crystal; symmetry; method; result
orthorhombic NaCdGe; Imm2, orthorhombic; r2SCAN meta-GGA; "unscreened Drude plasma energy 3.25 eV; lowest bare plasma energy over all polarisations 2.97 eV; lowest plasmon energy 11.41 eV; onset of interband transitions 0.40 eV; αs (opaque sample) 52 %; luminous transmittance T_lum for a 10 nm thin film 20 %"
orthorhombic LaPdGa₃; Cmcm, orthorhombic; r2SCAN meta-GGA; "unscreened Drude plasma energy 4.43 eV; lowest bare plasma energy over all polarisations 3.99 eV; lowest plasmon energy 13.00 eV; −Re(ε)/Im(ε) at a wavelength of 633 nm 0.07; αs (opaque sample) 42 %; luminous transmittance T_lum for a 10 nm thin film 27 %"
monoclinic Ti₅MoC₆; C2/m, monoclinic; r2SCAN meta-GGA; "unscreened Drude plasma energy 4.47 eV; lowest bare plasma energy over all polarisations 4.07 eV; lowest plasmon energy 12.40 eV; αs (opaque sample) 50 %; luminous transmittance T_lum for a 10 nm thin film 25 %; width of the energy range where the principal components of Re ε differ in sign 0.00 eV"
TiSbSe4; C2/m; r²SCAN+rVV10; "unscreened Drude plasma energy 2.70 eV; lowest bare plasma energy over all polarisations 1.23 eV; lowest plasmon energy 7.60 eV; onset of interband transitions 0.31 eV; αs (opaque sample) 63 %; luminous transmittance T_lum for a 10 nm thin film 49 %"